First-principles data

r2SCAN meta-GGA run on tetragonal Mg4Au3Ge (magnesium gold germanide) (space group P4/mmm) finished: volume per atom = 18 A^3/atom
r2SCAN+rVV10 run on orthorhombic hafnium pentatelluride (space group Cmcm) finished: rate of change of the top mode's frequency with pressure = -0.8 cm-1/GPa, γi of the highest-frequency mode = -0.08, minimum mode Grüneisen parameter γ_min (ω ≥ 50 cm-1) = -0.08, B = 22 GPa